Simulation summary

Calculations on Zn2GeS4 [I-4] with r2SCAN+rVV10 yield a total moment μ_tot of 0.00 μB per formula unit.

Calculations on NbReB [Cmcm] with r2SCAN meta-GGA yield a total moment μ_tot of 0.00 μB per formula unit.

With r2SCANh, we obtain for WSb14O24 [P1] a total moment μ_tot of 0.00 μB per formula unit.

Calculations on Ba4PdPt3Si4 [P1] with r2SCAN meta-GGA yield a total moment μ_tot of 0.00 μB per formula unit.

With r2SCAN+rVV10, we obtain for RbK2NaMg6Sn2O12 [Cmcm] a total moment μ_tot of 0.00 μB per formula unit.

With r2SCAN+rVV10, we obtain for BaBi2 [Cmcm] a total moment μ_tot of 0.00 μB per formula unit.

With r2SCAN+rVV10, we obtain for AgCuBr2 [P-4m2] a total moment μ_tot of 0.00 μB per formula unit.

With DFT (PBE), we obtain for Ruddlesden–Popper K2La2Ti3O10 a total moment μ_tot of 0.00 μB per formula unit.

Calculations on ZnTaO2N [Cc] with HSE06 hybrid DFT yield a total moment μ_tot of 0.00 μB per formula unit.

Calculations on BaCu2Zn3 [P6/mmm] with r2SCAN+rVV10 yield a total moment μ_tot of 0.00 μB per formula unit.

Calculations on KNiVO4 [Pna21] with r2SCAN meta-GGA yield a total moment μ_tot of 0.00 μB per formula unit.

Calculations on KAgI2 [P-421m] with r2SCAN+rVV10 yield a total moment μ_tot of 0.00 μB per formula unit.